First-principles data

formula; space group; case; theory; result
ordered Mg0.5Zn0.5SiP2; I-4; -; r2SCAN; "equilibrium volume at room temperature 20.05 Å3/atom; crystal density (300 K) 2.79 g/cc; bulk modulus K0 in the static approximation 86 GPa; 0 K bulk modulus 84 GPa; 300 K bulk modulus 83 GPa; Cp(300 K) 83.6 J/(mol K)"
Cu1 Rb1 Se3 Te1; P2_1/m; -; r2SCAN+rVV10; "E above hull 46 meV/atom; cohesion energy 3.05 eV/atom; Fermi-level density of states 0.14 per eV per atom; Sommerfeld parameter γ from the bare DOS at EF 1.98 mJ/(mol K²); crystal density 5.08 g/cc; formation energy per atom including spin-orbit coupling -0.449 eV/atom"
Al3 Cu1 Zr2; R-3m; -; r2SCAN; "E above hull 0.0 meV/atom; cohesion energy 4.91 eV/atom; Fermi-level density of states 0.52 per eV per atom; Sommerfeld parameter γ from the bare DOS at EF 7.38 mJ/(mol K²); crystal density 5.35 g/cc"
Fe6O7F5; C2; -; r2SCAN+U; "vibrational contribution to the entropy at 50 K 14 J/(mol K); vibrational contribution to the entropy at 100 K 70 J/(mol K); vibrational contribution to the entropy at 200 K 216 J/(mol K); vibrational contribution to the entropy at 298 K 344 J/(mol K); vibrational contribution to the entropy at 600 K 617 J/(mol K); vibrational contribution to the entropy at 1000 K 837 J/(mol K)"
Ni1 P2 Zr3; Pnma; -; r2SCAN; "E above hull 18 meV/atom; cohesion energy 5.99 eV/atom; Fermi-level density of states 0.56 per eV per atom; Sommerfeld parameter γ from the bare DOS at EF 7.86 mJ/(mol K²); crystal density 6.51 g/cc"
Cd1 Ge2 Ho2; P4/mbm; -; r2SCAN; "E above hull 0.0 meV/atom; Fermi-level density of states 0.28 per eV per atom; Sommerfeld parameter γ from the bare DOS at EF 3.30 mJ/(mol K²); crystal density 8.94 g/cc"
Sr3MgRh2O9; P-3m1; -; r2SCAN; "E above hull 0.0 meV/atom; cohesion energy 4.99 eV/atom; Fermi-level density of states 0.21 per eV per atom; Sommerfeld parameter γ from the bare DOS at EF 7.5 mJ/(mol K²); crystal density 5.81 g/cc"
Ni4 Pt4 W1; I4/mmm; -; r2SCAN; "E above hull 97 meV/atom; cohesion energy 5.57 eV/atom; Fermi-level density of states 1.00 per eV per atom; Sommerfeld parameter γ from the bare DOS at EF 21.33 mJ/(mol K²); crystal density 16.52 g/cc; formation energy per atom including spin-orbit coupling -0.086 eV/atom"
B1 Cr1 Mg1 O4; Pnma; -; r2SCAN+U; "vibrational contribution to the entropy at 50 K 1.4 J/(mol K); vibrational contribution to the entropy at 100 K 9.8 J/(mol K); vibrational contribution to the entropy at 200 K 42.0 J/(mol K); vibrational contribution to the entropy at 298 K 78.4 J/(mol K); vibrational contribution to the entropy at 600 K 170.8 J/(mol K); vibrational contribution to the entropy at 1000 K 252.0 J/(mol K)"
Ni8Sn; I4/mmm; +3% biaxial strain in the (001) plane; PBEsol+DMFT; electronic heat capacity coefficient 82.089 mJ/(mol K²)
Ba5 Bi1 I5; C2/m; -; r2SCAN+rVV10; "E above hull 26 meV/atom; cohesion energy 3.61 eV/atom; Fermi-level density of states 0.43 per eV per atom; Sommerfeld parameter γ from the bare DOS at EF 11.1 mJ/(mol K²); crystal density 5.03 g/cc; formation energy per atom including spin-orbit coupling -1.691 eV/atom"
Cu1 Na1 S4 U1; P2_1/m; -; r2SCAN; "E above hull 73 meV/atom; cohesion energy 4.34 eV/atom; Fermi-level density of states 0.15 per eV per atom; Sommerfeld parameter γ from the bare DOS at EF 2.52 mJ/(mol K²); crystal density 5.17 g/cc; formation energy per atom including spin-orbit coupling -1.165 eV/atom"
Nb1 S5 V1; P2_1/m; nanosheet, 1 layer; PBEsol+DMFT; electronic heat capacity coefficient 8.701 mJ/(mol K²)
ordered Sc0.5In0.25Al0.25N; P2/m; -; PBEsol; "wavenumber of the lowest-lying optical phonon at the Brillouin zone centre (negative if imaginary) 147.8 cm⁻¹; direction-averaged optical dielectric constant 8.498; direction-averaged CLTE at room temperature 9.787 ppm/K; thermodynamic Grüneisen parameter γth at room temperature 2.117; Cp (300 K) 39.32 J/(mol K); standard entropy at 298.15 K 35.06 J/(mol K)"
Nb1 Se6 Te2 W3; P-6m2; -1.6% uniaxial strain along [1-100]; PBEsol+DMFT; electronic heat capacity coefficient 13.92 mJ/(mol K²)
Li1 Nb3 O8; Cm; -; r2SCAN; "vibrational contribution to the entropy at 50 K 16 J/(mol K); vibrational contribution to the entropy at 100 K 58 J/(mol K); vibrational contribution to the entropy at 200 K 152 J/(mol K); vibrational contribution to the entropy at 298 K 234 J/(mol K); vibrational contribution to the entropy at 600 K 410 J/(mol K); vibrational contribution to the entropy at 1000 K 556 J/(mol K)"